amorphous Ge16Sb10As6S68; r2SCAN+rVV10 (remark: a learned potential made the glass; this method failed its lab check; its conductivities tend to be low); harmonic Allen-Feldman heat conductivity at 300 K: 0.171 W/m-K; thermal diffusivity (300 K): 0.129 mm²/s
Tl3Cu3Ta2S8 (space group C2), S-site N, 4c lattice site at (0.17, 1.0, 0.93) in reduced coordinates; DD-RSH-CAM (remark: further charges may be stable); (0/-1) charge transition level above the VBM: 1.28 eV; (0/-1) charge transition level below the CBM: 1.82 eV
Zn2SnO4 (space group Cmmm), (110) face, outermost layer Zn, subsurface O; r²SCAN; calculated surface gap: 1.33 eV
YAgSi (space group P21/m); r²SCAN; Y 4d projected DOS at the Fermi level (states/eV per Y atom): 0.17; Ag 4d projected DOS at the Fermi level (states/eV per Ag atom): 0.015; Si 3p projected DOS at the Fermi level (states/eV per Si atom): 0.055
Rb4Ta2S11 (space group Pca21); HSE; calculated direct band gap: 2.61 eV; calculated fundamental gap including spin–orbit effects: 2.60 eV; calculated direct band gap with SOC: 2.60 eV
Fe2Rh3Ir3 (space group Pmmm); r²SCAN; main component V_zz of the EFG tensor at Fe: 0.55 ×10²¹ V/m²
Fe3Rh (space group P4/mmm); PBEsol+DMFT at 600 K with a fixed double counting; spectral weight on magnetic ions normalised to the total at the poorer edge of the DMFT energy gap, assigned 0 if there is no gap or a broad band sets it: 0.00 %
Zr3FeO (space group Pm-3m); GGA-PBEsol (remark: not the ground state); net magnetization: 0.46 Bohr magnetons per atom
Ba3SiS5 (space group I4/mcm), evaluated at temperature T = 300 K; r2SCAN+rVV10; median free path ℓ of the phonons that carry heat: 10 nm; median group velocity of heat-carrying phonons: 2.1 km s⁻¹; median lifetime of heat-carrying phonons: 4.3 ps
ZnAlAsS (space group R3m), electrons in the conduction band; r2SCAN + SOC; thermopower S with 1e+18 carriers/cm³ at 600 K: -382 μV K⁻¹; thermopower S with 1e+19 carriers/cm³ at 600 K: -194 μV K⁻¹; thermopower S with 1e+20 carriers/cm³ at 600 K: -70 μV K⁻¹
NiGeO3 (space group R-3); r2SCAN+U; calculated band gap: 3.70 eV
CaAl2P2 (space group P63/mmc); r2SCAN+rVV10; formation energy from the elements: -0.89 eV/atom